Calculated properties

geikielite (MgTiO3) in R-3 by DFT (PBE) → magnetic moment 0.00 μB/formula unit
YNiGa4 in Cmcm by DFT (r2SCAN) → magnetic moment 0.00 μB/formula unit
LaNi3Al5 in P4mm, #99 by DFT (PBE) → magnetic moment 0.00 μB/formula unit
wurtzite-derived BeCN2 by DFT (r2SCAN) → magnetic moment 0.00 μB/formula unit
Y11Ni4In9 in Cmmm, #65 by DFT (PBE) → magnetic moment 0.00 μB/formula unit
KSr2PuO5 in Immm, #71 by r2SCAN+U → magnetic moment 0.00 μB/formula unit
CsNdW2O8 in C2/c by DFT (r2SCAN) (remark: 4f moments left out) → magnetic moment 0.00 μB/formula unit
Y4AlTe in Pnma, #62 by DFT (r2SCAN) → magnetic moment 0.4 μB/formula unit